DFT results

KInBr<sub>3</sub> in P-3, #147, electrons; r2SCAN with spin–orbit coupling; S (300 K, doping 1e+18 cm⁻³) -484 μV/K; S (300 K, doping 1e+19 cm⁻³) -289 μV/K; S (300 K, doping 1e+20 cm⁻³) -120 μV/K
RhSiTe in P2<sub>1</sub>/c, #14, holes; r2SCAN with spin–orbit coupling (remark: The undoped crystal's own electrons and holes change the coefficient by 10 μV/K or more up to 10¹⁸ per cm³ at 600 K and up to 10¹⁹ at 900 K, and the second set's often at heavier doping and lower temperature too. Those values hang on the gap, and on giving electrons and holes the same relaxation time. r2SCAN usually makes a gap too narrow. HSE06 gives these bands a gap of 0.95 eV); S (300 K, doping 1e+18 cm⁻³) 550 μV/K; S (300 K, doping 1e+19 cm⁻³) 354 μV/K; S (300 K, doping 1e+20 cm⁻³) 173 μV/K; S (300 K, doping 1e+21 cm⁻³) 63 μV/K
NaSr<sub>3</sub>TaO<sub>6</sub> in R-3c, #167, holes; HSE06 with spin–orbit coupling; S (300 K, doping 1e+18 cm⁻³) 736 μV/K; S (300 K, doping 1e+19 cm⁻³) 538 μV/K; S (300 K, doping 1e+20 cm⁻³) 340 μV/K; S (300 K, doping 1e+21 cm⁻³) 150 μV/K
lanthanum oxyhydride (LaHO) in P4/nmm, #129, holes; r2SCAN with spin–orbit coupling; S (300 K, doping 1e+18 cm⁻³) 492 μV/K; S (300 K, doping 1e+19 cm⁻³) 297 μV/K; S (300 K, doping 1e+20 cm⁻³) 124 μV/K
Ca<sub>2</sub>ZnSb<sub>2</sub> in Cmc2<sub>1</sub>, #36, electrons; r2SCAN with spin–orbit coupling (remark: The undoped crystal's own electrons and holes change the coefficient by 10 μV/K or more up to 10¹⁸ per cm³ at 600 K and up to 10¹⁹ at 900 K, and the second set's often at heavier doping and lower temperature too. Those values hang on the gap, and on giving electrons and holes the same relaxation time. r2SCAN usually makes a gap too narrow. HSE06 gives these bands a gap of 0.49 eV); S (300 K, doping 1e+18 cm⁻³) -390 μV/K; S (300 K, doping 1e+19 cm⁻³) -200 μV/K; S (300 K, doping 1e+20 cm⁻³) -62 μV/K
ZrSnO4 in Cmmm, holes; HSE06 with spin–orbit coupling; S (300 K, doping 1e+18 cm⁻³) 563 μV/K; S (300 K, doping 1e+19 cm⁻³) 366 μV/K; S (300 K, doping 1e+20 cm⁻³) 179 μV/K; S (300 K, doping 1e+21 cm⁻³) 53 μV/K
Sn<sub>2</sub>Sb<sub>2</sub>Te<sub>5</sub> in P-3m1, #164, holes; HSE06 with spin–orbit coupling; S (300 K, doping 1e+18 cm⁻³) 331 μV/K; S (300 K, doping 1e+19 cm⁻³) 235 μV/K; S (300 K, doping 1e+20 cm⁻³) 133 μV/K
LaAlWO<sub>6</sub> in P312, #149, electrons; r2SCAN with spin–orbit coupling; S (300 K, doping 1e+18 cm⁻³) -541 μV/K; S (300 K, doping 1e+19 cm⁻³) -344 μV/K; S (300 K, doping 1e+20 cm⁻³) -162 μV/K; S (300 K, doping 1e+21 cm⁻³) -48 μV/K
Na3AlF6 in Immm, holes; HSE06 with spin–orbit coupling; S (300 K, doping 1e+18 cm⁻³) 816 μV/K; S (300 K, doping 1e+19 cm⁻³) 618 μV/K; S (300 K, doping 1e+20 cm⁻³) 420 μV/K; S (300 K, doping 1e+21 cm⁻³) 224 μV/K
In<sub>2</sub>GeSe in I-42d, #122, electrons; r2SCAN with spin–orbit coupling (remark: The undoped crystal's own electrons and holes change the coefficient by 10 μV/K or more up to 10¹⁸ per cm³ at 600 K and up to 10¹⁸ at 900 K, and the second set's often at heavier doping and lower temperature too. Those values hang on the gap, and on giving electrons and holes the same relaxation time. r2SCAN usually makes a gap too narrow. HSE06 gives these bands a gap of 0.43 eV); S (300 K, doping 1e+18 cm⁻³) -81 μV/K; S (300 K, doping 1e+19 cm⁻³) -34 μV/K
ZrAl3-type Pd<sub>3</sub>Tl in I4/mmm, #139, holes; r2SCAN with spin–orbit coupling (remark: The undoped crystal's own electrons and holes change the coefficient by 10 μV/K or more up to 10²¹ per cm³ at 300 K, up to 10²¹ at 600 K and up to 10²¹ at 900 K, and the second set's often at heavier doping and lower temperature too. Those values, of which some even have their sign reversed, hang on the overlap, and on giving electrons and holes the same relaxation time); S (300 K, doping 1e+18 cm⁻³) 6 μV/K; S (300 K, doping 1e+19 cm⁻³) 6 μV/K; S (300 K, doping 1e+20 cm⁻³) 5 μV/K; S (300 K, doping 1e+21 cm⁻³) -2 μV/K
RbCdAuS<sub>2</sub> in Pcca, #54, electrons; HSE06 with spin–orbit coupling; S (300 K, doping 1e+18 cm⁻³) -441 μV/K; S (300 K, doping 1e+19 cm⁻³) -247 μV/K; S (300 K, doping 1e+20 cm⁻³) -84 μV/K
FeSi-type PdAl, electrons; HSE06 with spin–orbit coupling; S (300 K, doping 1e+18 cm⁻³) 13 μV/K; S (300 K, doping 1e+19 cm⁻³) 13 μV/K; S (300 K, doping 1e+20 cm⁻³) 13 μV/K; S (300 K, doping 1e+21 cm⁻³) 12 μV/K
strontium gallate (SrGa<sub>2</sub>O<sub>4</sub>) in P2<sub>1</sub>/c, #14, holes; HSE (remark: The holes are so heavy that they may hop rather than move in bands, which the calculation assumes); S (300 K, doping 1e+18 cm⁻³) 721 μV/K; S (300 K, doping 1e+19 cm⁻³) 523 μV/K; S (300 K, doping 1e+20 cm⁻³) 326 μV/K; S (300 K, doping 1e+21 cm⁻³) 144 μV/K
Ca<sub>4</sub>O<sub>3</sub>F<sub>2</sub> in C2/m, #12, holes; r2SCAN with spin–orbit coupling; S (300 K, doping 1e+18 cm⁻³) 668 μV/K; S (300 K, doping 1e+19 cm⁻³) 470 μV/K; S (300 K, doping 1e+20 cm⁻³) 276 μV/K; S (300 K, doping 1e+21 cm⁻³) 118 μV/K
SiB3 in Imma, electrons; r2SCAN with spin–orbit coupling; S (300 K, doping 1e+18 cm⁻³) -514 μV/K; S (300 K, doping 1e+19 cm⁻³) -319 μV/K; S (300 K, doping 1e+20 cm⁻³) -146 μV/K; S (300 K, doping 1e+21 cm⁻³) -35 μV/K